First-principles data

| Formula | Space group | Case | Functional | Cleaving energy [J/m2] |
|---|---|---|---|---|
| PtS₂Cl₂ | C2/m | two-dimensional (2D) nanosheet, 4 ML | HSE06+D3 | 0.2 |
| ordered PtS₀.₇₅Se₀.₇₅Te₀.₅ | Cm | two-dimensional (2D) nanosheet, 2 ML | rVV10 | 0.6 |
| WSTe | Pm | sheet, 1 layer | HSE06+D3 | 0.4 |
| SnTe | Pnma | two-dimensional (2D) nanosheet, 3 ML | rVV10 | 0.5 |
| Hf2ZrTiSe8 | C2/m | sheet, 1 layer | r2SCAN+D3(BJ) | 0.4 |
| NbGeTe₄ | Cmc2₁ | two-dimensional (2D) nanosheet, 2 ML | r2SCAN+D3(BJ) | 0.4 |
| NaH₃O₂ | Pbca | two-dimensional (2D) nanosheet, 2 ML | CHGNet 0.3.0+D3(BJ) (machine-learned potential) | 0.4 |
| WReO₆ | Amm2 | two-dimensional (2D) nanosheet, thickness 1 layer | rev-vdW-DF2 | 0.4 |
| Bi₄Sb₂Se₄Te₅ | Cm | two-dimensional (2D) nanosheet, 2 ML | HSE06+D3 | 0.2 |
| ZrTi₂SnSe₈ | C2/m | two-dimensional (2D) nanosheet, 2 ML | rVV10 | 0.4 |
| Ta3Te2 | I4/mmm | sheet, 2 layers | rVV10 | 0.6 |
| ZrSe₂ | P-6m2 | two-dimensional (2D) nanosheet, 2 ML | HSE06+D3 | 0.2 |
| SiTe | Cmc21 | sheet, 2 layers | optPBE-vdW | 0.3 |
| Bi₂Sb₄Se₄Te₅ | Cm | two-dimensional (2D) nanosheet, thickness 1 layer | rVV10 | 0.4 |
| Cu₂CrSe₄ | I-42m | two-dimensional (2D) nanosheet, 2 ML | rVV10 | 0.5 |
| PdNb₂S₄Se₂ | C2/m | two-dimensional (2D) nanosheet, 2 ML | rVV10 | 0.5 |
| Pt₃TeSe₅ | R3 | two-dimensional (2D) nanosheet, thickness 1 layer | r2SCAN+D3(BJ) | 0.4 |
| Zr2SSe3 | Pmn21 | sheet, 4 layers | r2SCAN+D3(BJ) | 0.3 |
| ordered In₀.₅Ga₀.₅Se | Imm2 | two-dimensional (2D) nanosheet, thickness 1 layer | HSE06+D3 | 0.2 |
| InSbSe₃ | P3m1 | two-dimensional (2D) nanosheet, 3 ML | rVV10 | 0.4 |
| ZrSHBr | R3m | sheet, 2 layers | PET-OMat-S+D3(BJ) (machine-learned potential) | 0.5 |
| Hf₂TaS₅Te | Cm | two-dimensional (2D) nanosheet, 2 ML | rVV10 | 0.4 |
| As₂O₃ | C2 | two-dimensional (2D) nanosheet, thickness 1 layer | rVV10 | 0.2 |
| NpO₂F₂ | R-3m | two-dimensional (2D) nanosheet, thickness 1 layer | r2SCAN+rVV10 | 0.2 |